Crystal; Symmetry; System; Theory; Remark; Result
MnScAlS₄; No. 74; -; r2SCAN; -; total magnetic moment per atom 0.00 Bohr magnetons per atom
Pd2Pt2Cu; R-3m; -; r2SCAN; -; "plasma frequency 4.30 eV; rms electron group velocity at EF 2.92 ×10⁵ m/s; ρ0 × λ 9.00 ×10⁻¹⁶ Ω m²; minimum unscreened plasma frequency 4.05 eV; Drude plasma energy (maximum over directions) 4.76 eV; ρλ product along the best axis 8.01 ×10⁻¹⁶ Ω m²"
YGa₂Si₂; No. 164; -; AM05; -; density of states within about 0.2 eV of the Fermi energy 0.285 states/eV per atom
Y₂Ni₁₅Zn₂; No. 166; -; r2SCAN; -; "logarithmic volume derivative of the magnetic moment 2.10; inverse volume compressibility 167 GPa"
K3TmV2O8; P-3m1; -; r2SCAN; -; "G 28.9 GPa; Young's modulus E 73.2 GPa; lateral contraction ratio ν 0.26; calculated density 3.83 g cm⁻³; inverse volume compressibility 50.3 GPa; A^U 1.8"
Mg₂MnVO₆; No. 1; -; r2SCAN+U; -; "electron effective mass for density of states calculations 5.7 m_0; effective density of states in the conduction band at 300 K 3.4e+20 per cm³; energy distance to the next-lowest conduction band with the same spin orientation 0.50 eV; exchange splitting between the conduction band minima of the two spin channels 0.62 eV; effective hole mass 2.0 m_0; hole density-of-states effective mass 1.4 m_0"
ordered Mg₀.₇₅Zn₀.₂₅O; No. 65; (241) surface, outermost layer Mg₃ZnO₄, subsurface Mg₃ZnO₄, from the bulk band edges; r2SCAN; -; surface ionization potential (IP) 5.65 eV
C₁₀H₁₅NO₂S; No. 4; -; r2SCAN+rVV10; -; "electron effective mass along a 3.9 m_0; me*[010] 6.7 m_0"
MnRh₂WO₈; No. 65; -3.6% biaxial strain in the (100) plane; PBEsol; -; calculated VBM–CBM gap 0.00 eV
Mg₄Ag₃Sn; No. 166; -; r2SCAN; metallic, and in good metals electrons carry most of the heat; "bulk modulus divided by modulus of rigidity 3.35; vl 3.86 km s⁻¹; transverse wave speed cT 1.79 km s⁻¹; mean sound velocity vm 2.01 km s⁻¹; TD 223 K; minimum phonon thermal conductivity 0.57 W/(m·K)"
CsPO₂; No. 152; -; r2SCAN; -; calculated minimum direct band gap 3.368 eV
Ag6InO8(NO3); Fmm2; -; r2SCAN; -; "N quadrupolar coupling magnitude 0.514 MHz; highest N NQR frequency 0.405 MHz"
Sr2GeS4; Pnma; -; r2SCAN+rVV10; -; "minimum germanium–sulfur bond distance d_min 2.20 angstrom; minimum strontium–sulfur bond distance d_min 2.91 angstrom"
Nb₃Al₅; No. 65; -; LDA; doubtful: it includes the strain energy of another functional's geometry; enthalpy of formation -0.31 eV/atom
Ca₄Au; No. 43; -; r2SCAN; -; "450 nm reflectance 67 %; 550 nm reflectance 71 %; 633 nm reflectance 76 %; 650 nm reflectance 77 %"
D03 Ta₃W; -; (110) surface, 9.2 Å film; r2SCAN+SOC; -; WF 4.84 eV
Zr3CuAu2Al3; P-62m; -; r2SCAN; -; "plasma frequency 1.83 eV; rms electron group velocity at EF 2.50 ×10⁵ m/s; ρ0 × λ 40.1 ×10⁻¹⁶ Ω m²; minimum unscreened plasma frequency 1.72 eV; Drude plasma energy (maximum over directions) 2.04 eV; ρλ product along the best axis 34.2 ×10⁻¹⁶ Ω m²"
Sr₂FeSbO₆; No. 2; -; r2SCAN+SOC; -; anisotropy energy E_ani 0.012 meV per magnetic atom
In₂Al₂P₃As; No. 160; +1.5% biaxial strain in the (0001) plane; r2SCAN; -; "E_strained − E_unstrained 5.160 meV atom⁻¹; mean in-plane stress (negative in compression) 2.280 GPa"
H₂Cd₂O₃; No. 164; 2D sheet, 1 layer; MGGAC; -; surface electron affinity χ 2.35 eV
hexagonal MoSe₂(0001)/yellow TlI(010) interface; -; -; r2SCAN+rVV10; -; "work of separation 0.31 J m⁻²; shortest nearest-neighbor distance across the interface 3.53 angstrom; interface dipole (ID) 0.01 eV"
Hf₂VS₂Se₄; No. 8; +1% biaxial strain in the (001) plane; vdW-DF2; doubtful: the result may owe much to the strain of another method's geometry; density of states within about 0.2 eV of the Fermi energy 0.492 states/eV per atom
Ti₂NbSnN; No. 63; -; r2SCAN; -; Fermi-level density of states g(EF) in the presence of SOC 0.58 per eV per atom
rhombohedral GeSb₂Te₄(0001)/orthorhombic Ag₂BaSnSe₄(010) interface; -; -; r2SCAN+rVV10; -; "work of separation 0.24 J m⁻²; shortest nearest-neighbor distance across the interface 3.55 angstrom; interface dipole (ID) -0.17 eV"